Calculated properties

Ni8AlGe2 [C2/m]
functional: r2SCAN meta-GGA
E_above_hull: 76 meV atom⁻¹
cohesive energy: 4.66 eV atom⁻¹
DOS at E_F: 0.74 per eV per atom
bare electronic specific heat coefficient γ: 19.2 mJ/(mol K²)
ρ: 8.59 g/cm³

Hf2MnNi9 [P4/mmm, No. 123]
functional: r2SCAN meta-GGA
E_above_hull: 38 meV atom⁻¹
cohesive energy: 5.18 eV atom⁻¹
DOS at E_F: 0.39 per eV per atom
bare electronic specific heat coefficient γ: 11.2 mJ/(mol K²)
ρ: 10.7 g/cm³
formation energy per atom including spin-orbit coupling: -0.368 eV atom⁻¹

Mn2AlC [P63/mmc, No. 194]
functional: r2SCAN meta-GGA
E_above_hull: 0.0 meV atom⁻¹
cohesive energy: 4.62 eV atom⁻¹
DOS at E_F: 0.33 per eV per atom
bare electronic specific heat coefficient γ: 3.12 mJ/(mol K²)
ρ: 5.47 g/cm³

YPt2AlSi [P4/nmm]
functional: r2SCAN meta-GGA
E_above_hull: 4 meV atom⁻¹
cohesive energy: 5.97 eV atom⁻¹
DOS at E_F: 0.52 per eV per atom
bare electronic specific heat coefficient γ: 6.15 mJ/(mol K²)
ρ: 10.04 g/cm³
formation energy per atom including spin-orbit coupling: -1.209 eV atom⁻¹

Ba2SrCa [Pmmm, No. 47]
functional: r2SCAN meta-GGA
E_above_hull: 30 meV atom⁻¹
cohesive energy: 1.97 eV atom⁻¹
DOS at E_F: 0.72 per eV per atom
bare electronic specific heat coefficient γ: 6.80 mJ/(mol K²)
ρ: 2.89 g/cm³

Y2Rh3Ga9 [Cmcm, No. 63]
functional: r2SCAN meta-GGA
E_above_hull: 0.0 meV atom⁻¹
cohesive energy: 4.35 eV atom⁻¹
DOS at E_F: 0.27 per eV per atom
bare electronic specific heat coefficient γ: 8.8 mJ/(mol K²)
ρ: 8.03 g/cm³

orthorhombic gersdorffite (NiAsS)
functional: r2SCAN meta-GGA
E_above_hull: 0.0 meV atom⁻¹
cohesive energy: 3.87 eV atom⁻¹
DOS at E_F: 0.42 per eV per atom
bare electronic specific heat coefficient γ: 2.94 mJ/(mol K²)
ρ: 5.96 g/cm³
expt.: NiAsS (gersdorffite, P213): density = 5.964 g/cm³ (299 K, X-ray diffraction)

Hf3Ni3PdAs4 [Pm, No. 6]
functional: r2SCAN meta-GGA
E_above_hull: 20 meV atom⁻¹
cohesive energy: 5.22 eV atom⁻¹
DOS at E_F: 0.12 per eV per atom
bare electronic specific heat coefficient γ: 3.1 mJ/(mol K²)
ρ: 10.37 g/cm³
formation energy per atom including spin-orbit coupling: -0.795 eV atom⁻¹

Ni8RhIr2 [C2/m, No. 12]
functional: r2SCAN meta-GGA
E_above_hull: 22 meV atom⁻¹
cohesive energy: 5.16 eV atom⁻¹
DOS at E_F: 1.04 per eV per atom
bare electronic specific heat coefficient γ: 27.0 mJ/(mol K²)
ρ: 12.36 g/cm³
formation energy per atom including spin-orbit coupling: 0.008 eV atom⁻¹

Pd5B [Cm]
functional: r2SCAN meta-GGA
E_above_hull: 78 meV atom⁻¹
cohesive energy: 4.60 eV atom⁻¹
DOS at E_F: 0.56 per eV per atom
bare electronic specific heat coefficient γ: 7.92 mJ/(mol K²)
ρ: 10.97 g/cm³

Hf3CP2 [P-3m1, No. 164]
functional: r2SCAN meta-GGA
E_above_hull: 100 meV atom⁻¹
cohesive energy: 6.80 eV atom⁻¹
DOS at E_F: 0.30 per eV per atom
bare electronic specific heat coefficient γ: 4.20 mJ/(mol K²)
ρ: 10.55 g/cm³
formation energy per atom including spin-orbit coupling: -1.216 eV atom⁻¹

CoSbTe3 [Pnma, No. 62]
functional: r2SCAN+rVV10
E_above_hull: 67 meV atom⁻¹
cohesive energy: 3.16 eV atom⁻¹
DOS at E_F: 0.03 per eV per atom
bare electronic specific heat coefficient γ: 0.40 mJ/(mol K²)
ρ: 7.13 g/cm³
formation energy per atom including spin-orbit coupling: -0.093 eV atom⁻¹